Formula	Symmetry	System	Method	Remark	Result
melt-quenched amorphous B10C64H26 (at.%, 2.076 g/cc)	-	-	r2SCAN+rVV10	a learned potential made the glass	harmonic cV at 500 K 1.53 J/g·K; harmonic cV at 600 K 1.75 J/g·K
LiNd5S8	I-4	-	the study of doping limits (r2SCAN, against HSE06's band edges)	-	n-type pinning energy below the CBM -0.12 eV; E_pin(p-type) − E_VBM 1.39 eV
CuNi5Se8	F-43m	Sn(Ni) defect (4-fold site), 5% Sn	HSE12s	-	DOS near EF (about ±0.4 eV) 0.465 states/eV per atom
CuCoP2O7	P1	-	r2SCAN+U	-	VB1–VB2 splitting in the spin channel of the VBM 0.02 eV
V6MoIr	Amm2	-	r2SCAN	-	elastic modulus c44 49.8 GPa; elastic modulus c55 118 GPa; elastic modulus c66 53.4 GPa
Co4SiGe	P4/mmm	-	HISS	doubtful: the run may have ended in a false, metastable or unconverged electronic or spin state	Γ-point frequency of the computational cell's topmost phonon branch 369.9 cm-1
VAs	Cmcm	double counting: fixed, kelvin: 600	PBEsol+DMFT at 600 K with a fixed double counting	-	smaller of the magnetic-ion shares of the valence and conduction band edge states in DMFT, taken as 0 when no gap exists or a wide band sets it 0.00 %
Pd3Bi2S2	I2_13	-	r2SCAN + SOC	The undoped crystal's own electrons and holes change the coefficient by 10 μV/K or more up to 10²¹ per cm³ at 300 K, up to 10²¹ at 600 K and up to 10²¹ at 900 K, and the second set's often at heavier doping and lower temperature too. Those values, of which some even have their sign reversed, hang on the overlap, and on giving electrons and holes the same relaxation time. r2SCAN can close a real gap	thermoelectric power of the undoped crystal at 300 K with density-of-states scattering 12 μV K⁻¹; thermoelectric power of the undoped crystal at 600 K with density-of-states scattering 12 μV K⁻¹; thermoelectric power of the undoped crystal at 900 K with density-of-states scattering 5 μV K⁻¹